First-principles data

Task: estimate the PET-MAD-S 1.6 (machine-learned potential) result for MgNa4Te2BrCl [I4mm, no. 107].
Answer: volume of the conventional unit cell (18 atoms) 474.0 Å³

Task: estimate the HISS result for YNa2CsCl6 [R3, no. 146].
Answer: conventional cell volume (hexagonal axes, 30 atoms) 903.7 Å³ and volume per atom 30.12 Å³

Q: What does LDA give for Ag5Ba [P6/mmm, no. 191]?
A: The conventional cell volume is 124.8 Å³ and the number of atoms in the cell is 6.

Q: What does r²SCAN+rVV10 give for Bi4CdSe7 [P-3m1]?
A: The conventional cell volume is 335.5 Å³ and the number of atoms in the cell is 12.

Task: estimate the PBE+U result for VSe2O6 [P2_1/c, no. 14].
Answer: unit cell volume 286.4 Å³, number of formula units Z 2 and volume per atom 15.91 Å³

Task: estimate the HSE06+D3 result for HgAl2Te4 [I-42m].
Answer: cell volume (Z = 2) 423.2 Å³

Q: What does r²SCAN give for Sn3Si7 [I-4m2]?
A: The unit cell volume is 480.3 Å³, the number of atoms in the cell is 20 and the volume per atom is 24.01 Å³.

Q: What does r²SCAN give for La3Te2S [C2/m, no. 12]?
A: The unit cell volume (12 atoms) is 373.8 Å³ and the volume per atom is 31.15 Å³.

Task: estimate the PBEsol result for ZrMgF6 [Fm-3m, no. 225].
Answer: cell volume 510.1 Å³ and number of atoms in the cell 32

Task: estimate the r²SCAN result for Al8Nb4ZrHf [P4/mmm, no. 123].
Answer: unit-cell volume 243.9 Å³ and number of formula units Z 1

Task: estimate the PBEsol result for V4Ge3Sn [R3m].
Answer: conventional cell volume (hexagonal axes, 24 atoms) 426.2 Å³

Task: estimate the r²SCAN result for CsSrSb [P4/nmm].
Answer: unit-cell volume 291.6 Å³, number of formula units Z 2 and volume per atom 48.60 Å³

Task: estimate the optB86b-vdW result for AgLiZrHf [P4mm, no. 99].
Answer: cell volume (Z = 1) 77.18 Å³

Q: What does GFN1-xTB (tight binding) give for W4SSe6Te [Cm, no. 8]?
A: The unit-cell volume is 446.8 Å³ and the number of formula units Z is 2.

Q: What does r²SCAN give for Li2CaI4 [Cmmm]?
A: The unit cell volume is 469.5 Å³ and the number of formula units Z is 2.

Q: What does PBEsol give for Ta2B [I4/mcm, no. 140]?
A: The unit-cell volume is 160.6 Å³ and the number of formula units Z is 4.

Q: What does r²SCAN give for CaCdW2O8 [I-4]?
A: The cell volume is 305.3 Å³ and the number of atoms in the cell is 24.

Task: estimate the PBEsol result for fcc Cu.
Answer: unit-cell volume (4 atoms) 45.36 Å³

Q: What does PET-OMat-S (machine-learned potential) give for MnWPtNi [Pmmm]?
A: The unit-cell volume is 53.55 Å³ and the number of atoms in the cell is 4.

Task: estimate the r²SCAN+D3(BJ)+SOC result for ZrTi2WC4 [C2/m].
Answer: volume of the conventional unit cell 171.4 Å³ and number of formula units Z 2

Task: estimate the r²SCAN+D3(BJ) result for Ga2SeS [Cm].
Answer: volume of the conventional unit cell 554.4 Å³ and number of formula units Z 6

Task: estimate the PBEsol result for Sn3Pb3S4Te2 [Cm, no. 8].
Answer: volume of the unit cell 647.7 Å³ and number of atoms in the cell 24

Q: What does r²SCAN+rVV10 give for CdKSbTe3 [P2_1/m, no. 11]?
A: The cell volume is 423.1 Å³ and the number of atoms in the cell is 12.

Q: What does r²SCAN+rVV10 give for SnSi2C3 [P3m1, no. 156]?
A: The volume of the unit cell (6 atoms) is 76.82 Å³.

Q: What does r²SCAN+rVV10 give for MnMg4Se4Te [I-4, no. 82]?
A: The volume of the conventional unit cell is 542.8 Å³ and the number of atoms in the cell is 20.

Q: What does PBE+D3(BJ) give for BiSb3S6 [R3m]?
A: The volume of the unit cell (hexagonal axes, 30 atoms) is 721.6 Å³ and the volume per atom is 24.05 Å³.

Q: What does PET-MAD-S 1.6 (machine-learned potential) give for Ga4Ca3Si2 [C2/m, no. 12]?
A: The cell volume V (Z = 2) is 392.7 Å³.

Task: estimate the MACE-MPA-0 (machine-learned potential) result for hcp Ag [P63/mmc].
Answer: cell volume V (2 atoms) 36.05 Å³

Q: What does PBEsol give for gupeiite (Fe3Si)?
A: The volume of the unit cell (16 atoms) is 169.0 Å³.

Q: What does SevenNet-0 (machine-learned potential) give for ReCsS4 [I4_1/amd, no. 141]?
A: The unit cell volume is 755.1 Å³, the number of formula units Z is 4 and the volume per atom is 31.46 Å³.

Task: estimate the r²SCAN result for GaMn2V2 [I4mm, no. 107].
Answer: volume of the conventional unit cell (Z = 2) 140.5 Å³ and volume per atom 14.05 Å³

Q: What does PBEsol give for Na2SnCSbO7 [P21/m]?
A: The unit cell volume (24 atoms) is 365.7 Å³.